Simulation summary

amorphous C35Si35B30 at 2.308 g/cm³ by r2SCAN+rVV10 (remark: a learned potential made the glass) -> vibrational entropy at 300 K 1.30 k_B per atom, zero-point energy 103 meV/atom
amorphous Fe–Co–B (68 at.% Fe, 11 at.% Co and 21 at.% B) by DFT-r2SCAN (remark: a learned potential made the glass) -> vibrational entropy at 300 K 2.93 k_B per atom, zero-point energy 50.0 meV/atom
amorphous Si52Al28B20 oxide by r2SCAN+rVV10 (remark: a learned potential made the glass) -> vibrational entropy at 300 K 1.66 k_B per atom, zero-point energy 106 meV/atom
amorphous tantalum lanthanum hafnium oxide (La/(Ta+La+Hf) = 0.07, Hf/(Ta+La+Hf) = 0.06) by r2SCAN+rVV10 (remark: a learned potential made the glass) -> vibrational entropy at 300 K 2.49 k_B per atom, zero-point energy 70.6 meV/atom